DFT results

Q: What does AFQMC on cohesion (against r²SCAN) give for Y4N2SeS2 (space group C2/m)?
A: The correction by AFQMC to the cohesive energy is 0.13 eV per atom.

Q: What does AFQMC on cohesion (against r²SCAN) give for Zn2AsN3 (space group Imm2)?
A: The correction by AFQMC to the cohesive energy is 0.06 eV per atom.